According to r²SCAN+U, ZnNiAu2O6 (space group C2/c) has a number of electrons in occupied 3d states per Zn atom of 9.9, a centroid of the occupied Zn 3d PDOS (E$_F$ = 0) of -4.98 eV, a number of electrons in occupied 3d states per Ni atom of 8.1, a centroid of the occupied Ni 3d PDOS (E$_F$ = 0) of -3.27 eV, a number of electrons in occupied 5d states per Au atom of 8.6 and a centroid of the occupied Au 5d PDOS (E$_F$ = 0) of -4.39 eV.

According to r²SCAN+rVV10, C18H20N4O6 (space group P-1) has a number of electrons in occupied 2p states per N atom of 3.7 and a centre of gravity of the occupied N 2p states with respect to the top of the valence band of -4.81 eV.